Simulation summary

Q: What does r2SCAN with spin–orbit coupling give for Rb2CuF4 in Cmce, no. 64?
A: The spin magnetisation is 0.10 T.

Task: estimate the r2SCAN with spin–orbit coupling result for FeNiIr4Ga2 in P4/mmm, no. 123.
Answer: spin magnetisation 0.69 T

Task: estimate the r2SCAN with spin–orbit coupling result for Na2CeMnCl8 in P2/m, no. 10.
Answer: spin magnetisation 0.19 T

Task: estimate the r2SCAN with spin–orbit coupling result for Mn2NiPd9 in P4/mmm, no. 123.
Answer: spin magnetisation 0.80 T